Calculated properties

monoclinic TaCuPr₂O₆ (space group P2₁/c) | r2SCAN | conventional cell volume: 267.4 Å³ | number of atoms in the cell: 20 | volume per atom: 13.37 Å³
tetragonal RhLaP (space group I4₁md) | r2SCAN | unit-cell volume: 246.6 Å³ | number of atoms in the cell: 12
rhombohedral ZnGeBr₆ (space group R3) | PET-MAD-S 1.6+D3(BJ) (machine-learned potential) | unit cell volume (hexagonal axes): 658.6 Å³ | number of formula units Z: 3
orthorhombic RuFeYB₂ (space group Fdd2) | r2SCAN | volume of the unit cell (40 atoms): 534.0 Å³
orthorhombic Y₃CSb (space group Cmcm) | r2SCAN | unit-cell volume (20 atoms): 473.4 Å³
In (space group I4/mmm) | PET-OMAD-S (machine-learned potential) (remark: doubtful) | volume of the conventional unit cell: 51.19 Å³ | number of atoms in the cell: 2
tetragonal Cu₂FeAl₂ (space group I4/mmm) | r2SCAN | cell volume (10 atoms): 119.3 Å³ | volume per atom: 11.93 Å³
perovskite EuLiH₃ | PBE | volume of the unit cell: 51.35 Å³ | number of formula units Z: 1 | volume per atom: 10.27 Å³
Ru3Zr2Si (space group P-3m1) | PET-OMAD-S (machine-learned potential) | unit cell volume: 91.73 Å³ | number of formula units Z: 1 | volume per atom: 15.29 Å³
K2NaLiSSe (space group Pmm2) | PET-MAD-S 1.6+D3(BJ) (machine-learned potential) | unit cell volume: 147.0 Å³ | number of formula units Z: 1
trigonal InSnRbBr₆ (space group P312) | WC | unit cell volume (Z = 1): 353.2 Å³ | volume per atom: 39.25 Å³
orthorhombic Mn₂BaO₃ (space group Immm) | PBEsol | unit cell volume (Z = 2): 160.0 Å³ | volume per atom: 13.33 Å³